Calculated properties

formula & space group & case & method & result & experimental value \\
\hline
cubic ordered Hf0.5Ti0.5F3 & #225 & - & r2SCAN+U & maximum local magnetic moment 1.41 Bohr magnetons; μ0M 0.00 T; energy of the lowest non-ferromagnetic order relative to the ferromagnetic state -2 meV per magnetic atom & - \\
ScSbTe3 & P3m1 & - & HSE06+D3 & calculated minimum direct band gap 0.88 eV; crystal density 6.20 g/cc; energy above the convex hull of competing phases 28 meV atom⁻¹ & - \\
monoclinic MgV4O8 & #5 & - & r2SCAN+U & convex hull distance ΔE_hull 83 meV atom⁻¹; crystal density 4.06 g/cc & - \\
monoclinic Re4Si7 & #8 & conduction electrons & HSE06+SOC & S at carrier concentration 1e+18 cm⁻³ and T = 300 K -431 μV K⁻¹; S at carrier concentration 1e+19 cm⁻³ and T = 300 K -247 μV K⁻¹; S at carrier concentration 1e+20 cm⁻³ and T = 300 K -106 μV K⁻¹; S at carrier concentration 1e+21 cm⁻³ and T = 300 K -17 μV K⁻¹ & - \\
CuZnF4 & Cmmm & - & r2SCAN+U & dNN(Cu–F) 1.90 Å; dNN(Zn–F) 1.96 Å & - \\
trigonal Er2O2Se (erbium oxyselenide) & #164 & - & DFT (r2SCAN) & Fröhlich coupling constant α for electrons 1.59; polaronic binding energy of a conduction electron 83 meV; m*_pol (electron) 0.83 mₑ; hole–LO-phonon Fröhlich coupling αh 1.92; polaronic binding energy of a hole 101 meV; polaron-renormalised hole mass 1.2 mₑ & - \\
tetragonal VPd6Sn & #123 & - & DFT (r2SCAN) & logarithmic volume derivative of the magnetic moment 1.38; bulk modulus of elasticity 174 GPa & - \\
rock-salt lead telluride & #225 & - & r2SCAN+rVV10 & crystal density 8.10 g/cc; energy above the convex hull of competing phases -228 meV atom⁻¹; cohesion energy 3.27 eV per atom & density = 8.2 g/cm³ (altaite), cohesive energy = 465 kJ/mol (heats of formation) \\